Calculated properties

Ti4TaV3N4 in I4mm, #107
functional: PBEsol+DMFT
γel: 18.90 mJ/(mol K²)

TiNiCuAl in F-43m
functional: PBEsol+DMFT
γel: 5.320 mJ/(mol K²)

CaYCo2Al in Imm2, #44
functional: PBEsol+DMFT
γel: 13.785 mJ/(mol K²)

Hf5Mn4Cu in P4/mmm, #123
functional: PBEsol+DMFT
γel: 44.77 mJ/(mol K²)